monoclinic ordered Cd₀.₅Zn₀.₅Te in Cm, monoclinic by HSE06 + SOC -> undoped carriers of each sign (900 K) 8.1e+14 per cm³